Calculated properties

1. NiSn (Pm-3m, cubic): DFT-PBEsol density of states within about 0.2 eV of the Fermi energy 0.556 states/eV per atom, average v_F 5.966 10⁵ m/s
2. In4GeS3 (I4/mmm, tetragonal), ε = +2% along [100], all other strain components zero: DFT-r2SCAN density of states within about 0.2 eV of the Fermi energy 0.249 states/eV per atom, strain energy per atom 2.703 meV atom⁻¹, uniaxial stress (+ tensile, − compressive) 1.947 GPa
3. TaCuGeSi (P4/nmm, tetragonal): optB88-vdW density of states within about 0.2 eV of the Fermi energy 0.234 states/eV per atom
4. MnPt4Cd3 (Pmmm, orthorhombic), using the MnPt4Zn3 cell parameters: DFT-HSE06 density of states within about 0.2 eV of the Fermi energy 0.165 states/eV per atom, spin polarization near E_F -7.86 %, maximum site-projected spin moment 4.320 μ_B